{"formula": "Ba₂ScWO₆", "sg": "No. 12", "xc": "r2SCAN+U", "largest spin magnetic moment in an atom-centered sphere [Bohr magnetons]": 0.42}
{"formula": "RuCu₄Ag₄", "sg": "No. 139", "xc": "HSE06 hybrid DFT", "density of states N(E) averaged over approximately E_F ± 0.2 eV [states/eV per atom]": 0.307, "spin polarization near the Fermi level [%]": -29.18, "maximum local spin moment [Bohr magnetons]": 1.693}
{"formula": "NaLaHfSnO₆", "sg": "No. 146", "xc": "r2SCAN meta-GGA", "orientationally averaged electronic relative permittivity ε_r,∞": 4.104, "long-wavelength refractive index n_∞ averaged over polarisation directions": 2.026, "Δn (n_e − n_o)": -0.049}
{"formula": "InAl2P2As", "sg": "P3m1", "case": "+3% biaxial strain in the (10-10) plane", "xc": "DFT (PBEsol)", "wavenumber of the lowest-lying optical phonon at the Brillouin zone centre (negative if imaginary) [1/cm]": 56.50, "average κ_L at room temperature [W m⁻¹ K⁻¹]": 18.30, "300 K lattice thermal conductivity (LTC) transverse to the c axis [W m⁻¹ K⁻¹]": 21.80, "c-axis component of the lattice thermal conductivity tensor at room temperature [W m⁻¹ K⁻¹]": 11.30, "mean κ_lat of the monoisotopic crystal at room temperature [W m⁻¹ K⁻¹]": 18.32}
{"formula": "Sc2PdSi2", "sg": "C2/m", "case": "+2.4% uniaxial strain along [001]", "xc": "DFT (PBEsol)", "E(ε) − E(0) [meV per atom]": 4.734, "σ (uniaxial, tension positive) [GPa]": 3.749}
{"formula": "YSc₃O₆", "sg": "No. 11", "xc": "HSE06 hybrid DFT", "calculated lowest direct bandgap [eV]": 4.27, "calculated energy gap including spin-orbit interaction [eV]": 4.27}
{"formula": "ZnGa₄Al₅", "sg": "No. 47", "xc": "r2SCAN meta-GGA", "absorptive part of the interband relative permittivity at 0.5 eV": 72, "absorptive part of the interband relative permittivity at 0.75 eV": 34, "absorptive part of the interband relative permittivity at 1 eV": 26, "absorptive part of the interband relative permittivity at 1.25 eV": 37, "absorptive part of the interband relative permittivity at 1.5 eV": 64, "absorptive part of the interband relative permittivity at 2 eV": 19}
{"formula": "Hf₅SSe₈Te", "sg": "No. 8", "case": "nanosheet, 2-layer", "xc": "HSE03", "calculated bandgap [eV]": 0.93}